First-principles data

We ran MACE-MPA-0 (machine-learned potential) on Co3NP (Cmcm) and found that its conventional cell volume (Z = 4) is 190.3 Å³. We ran DFT-r2SCAN on α-NaVO3 and found that its unit-cell volume is 554.0 Å³ and its number of formula units Z is 8. We ran r2SCAN+rVV10 on monoclinic CuMnInSe3 (No. 8) and found that its cell volume is 291.8 Å³ and its number of atoms in the cell is 12. When monoclinic LaYTa2O8 (No. 8) is calculated with DFT-PBE, the conventional cell volume (Z = 2) is 386.1 Å³. When PdPt3Ge2 (Pmc21) is calculated with SevenNet-0 (machine-learned potential) (remark: doubtful: it relaxed to a cell whose proportions differ from the given one's by over 8%), the unit cell volume (Z = 2) is 190.6 Å³. When monoclinic Hf3Pd2Pt (No. 11) is calculated with DFT-r2SCAN, the unit-cell volume is 222.5 Å³, the number of atoms in the cell is 12 and the volume per atom is 18.54 Å³. When rhombohedral Sr3CuAg2As3 (No. 155) is calculated with r2SCAN+rVV10, the unit cell volume (hexagonal axes) is 647.4 Å³, the number of formula units Z is 3 and the volume per atom is 23.98 Å³. When NbAg7 (Im-3m) is calculated with MACE-MPA-0 (machine-learned potential), the unit cell volume is 296.5 Å³ and the number of formula units Z is 2. We ran DFT-r2SCAN on KSrMgIn (F-43m) and found that its unit cell volume (Z = 4) is 580.4 Å³. When triclinic KSn(SO4)F (No. 2) is calculated with PBE0, the cell volume V (Z = 2) is 280.0 Å³. When monoclinic BaScGa8 (No. 12) is calculated with PET-OMat-S (machine-learned potential), the volume of the unit cell is 420.7 Å³ and the number of atoms in the cell is 20. We ran DFT (LDA) on CdHg3Te3Se (Cm) and found that its unit-cell volume is 516.5 Å³ and its number of formula units Z is 2. When monoclinic Bi4PoTe4Se (No. 12) is calculated with rev-vdW-DF2, the cell volume is 686.2 Å³ and the number of atoms in the cell is 20. We ran DFT-r2SCAN on rhombohedral Mg2Pb3S3Se2 (No. 166) and found that its unit cell volume (hexagonal axes, 30 atoms) is 723.6 Å³. When Mo2Pt2Se5Te3 (P3m1) is calculated with rVV10, the unit cell volume (12 atoms) is 286.9 Å³. When tetragonal CuNiCoSnS4 (No. 82) is calculated with r2SCAN+rVV10, the cell volume is 301.9 Å³ and the number of atoms in the cell is 16. We ran DFT-r2SCAN on hexagonal Cs3KHf2O6 (No. 193) and found that its cell volume V is 425.3 Å³ and its number of formula units Z is 2. When hexagonal CaTa4O11 (No. 182) is calculated with revPBE+D3, the volume of the unit cell (Z = 2) is 416.0 Å³. When (H3O)UO2(PO4) (P21/c) is calculated with r2SCAN+rVV10, the unit cell volume (48 atoms) is 609.6 Å³. We ran MS0 on AuSnSb (P3m1) and found that its unit-cell volume (Z = 1) is 73.36 Å³ and its volume per atom is 24.45 Å³. We ran r2SCAN+rVV10 on tetragonal HgCl4 (No. 87) and found that its cell volume is 257.1 Å³ and its number of atoms in the cell is 10. We ran PET-OMat-S (machine-learned potential) on orthorhombic Nb3Mo3AgAl (No. 25) and found that its cell volume is 134.7 Å³ and its number of formula units Z is 1. When monoclinic RhPtCu2Te8 (No. 12) is calculated with r2SCAN+D3(BJ)-ATM, the volume of the conventional unit cell (Z = 2) is 594.4 Å³ and the volume per atom is 24.76 Å³. We ran DFT-r2SCAN on hexagonal Hf3Pt2NiAl3 (No. 189) and found that its volume of the conventional unit cell is 150.8 Å³ and its number of atoms in the cell is 9.